- tetragonal SrCuSeF (space group P4/nmm), point defect Tm_Sr, Δμ at the growth limit of lowest defect ΔH_f: r2SCAN with HSE06 band edges (remark: further charges may be stable) defect formation energy with E_F halfway between the VBM and CBM 1.80 eV
- monoclinic YAl₇N₈ (space group Cm), point defect Hᵢ, Δμ at the growth limit of lowest defect ΔH_f: r2SCAN with HSE06 band edges defect formation energy with E_F halfway between the VBM and CBM 1.18 eV
- double perovskite strontium magnesium molybdate (space group I4/m), point defect V_O, at (0, 0, 0.26), Wyckoff 4e, for the growth condition that minimizes the defect's E_f: r2SCAN with HSE06 band edges (remark: further charges may be stable) defect formation energy with E_F halfway between the VBM and CBM -1.51 eV
- AlAs2K3 (space group #2), substitutional Tm impurity at the K site, 2i, frac. coords. 0.46 0.42 0.31, growth conditions minimizing the defect's E_form: r2SCAN+rVV10 with HSE06 band edges (remark: further charges may be stable) defect formation energy with E_F halfway between the VBM and CBM 1.23 eV
- monoclinic YIn₃S₆ (space group P2₁/m), point defect In_Y, Δμ at the growth limit of lowest defect ΔH_f: r2SCAN with HSE06 band edges defect formation energy with E_F halfway between the VBM and CBM 1.08 eV
- Cu2CdGeTeSe3 (space group Cm), F on Se's site, site 2a at 0.89 0 0.75, in the growth that favours it most: r2SCAN+rVV10 with HSE06 band edges defect formation energy with E_F halfway between the VBM and CBM 1.45 eV
- triclinic aluminum vanadate (space group P1̄), point defect Alᵢ, Δμ at the growth limit of lowest defect ΔH_f: r2SCAN with HSE06 band edges defect formation energy with E_F halfway between the VBM and CBM 1.62 eV
- orthorhombic Mg₂PN₃ (space group Cmc2₁), point defect O_N, 8b position, fractional coordinates 0.14, 0.2, 0.55, optimal growth conditions for forming the defect: r2SCAN with HSE06 band edges defect formation energy with E_F halfway between the VBM and CBM 1.13 eV
- GeAs2O4 (space group P21/c), interstitial H, in the growth that favours it most: r2SCAN with HSE06 band edges (remark: further charges may be stable) defect formation energy with E_F halfway between the VBM and CBM 1.43 eV
- monoclinic Y₃BiO₃ (space group C2/m), point defect Hᵢ, Δμ at the growth limit of lowest defect ΔH_f: r2SCAN with HSE06 band edges (remark: further charges may be stable) defect formation energy with E_F halfway between the VBM and CBM -0.26 eV
- trigonal Sr₂CaO₃ (space group P3̄m1), point defect La_Sr, Δμ at the growth limit of lowest defect ΔH_f: r2SCAN with HSE06 band edges defect formation energy with E_F halfway between the VBM and CBM -1.53 eV
- triclinic C₁₂H₁₂CdCl₂N₂O₂ (space group P1̄), point defect V_Cd, μ_i fixed by the host's decomposition phases: r2SCAN+rVV10 with HSE06 band edges (remark: further charges may be stable) defect formation energy with E_F halfway between the VBM and CBM 4.03 eV
- tetragonal BaMgO₂ (space group P4/nmm), point defect Oᵢ, Δμ at the growth limit of lowest defect ΔH_f: r2SCAN with HSE06 band edges (remark: further charges may be stable) defect formation energy with E_F halfway between the VBM and CBM 1.45 eV
- orthorhombic C₁₉H₂₀O (space group Cmc2₁), point defect F_O, μ_i fixed by the host's decomposition phases: r2SCAN+rVV10 with HSE06 band edges defect formation energy with E_F halfway between the VBM and CBM 1.43 eV
- CaMg3(CO3)4 (space group R32), interstitial Mg, in the growth that favours it most: r2SCAN with HSE06 band edges (remark: further charges may be stable) defect formation energy with E_F halfway between the VBM and CBM 4.54 eV
- orthorhombic CaPdP₂O₇ (space group Imma), point defect La_Ca, Δμ at the growth limit of lowest defect ΔH_f: r2SCAN with HSE06 band edges (remark: further charges may be stable) defect formation energy with E_F halfway between the VBM and CBM 0.98 eV
- alpha-quartz silica (space group P3₂21), point defect Cr_Si, Δμ at the growth limit of lowest defect ΔH_f: r2SCAN with HSE06 band edges defect formation energy with E_F halfway between the VBM and CBM 1.38 eV
- Hg2ZnS3 (space group Cmc21), interstitial S, in the growth that favours it most: r2SCAN with HSE06 band edges defect formation energy with E_F halfway between the VBM and CBM 1.44 eV